Calculated properties

ZnHgSe2 (Cm), +2% uniaxial strain along [001]
functional: r²SCAN
longest Se bond length in the first coordination shell: 2.681 Å
mean transverse normal strain: -0.672 %

Zr₂S₃Se (Fmm2), at 16 GPa
functional: rVV10
longest Se bond length in the first coordination shell: 2.350 Å
(V − V0)/V0: -12.13 %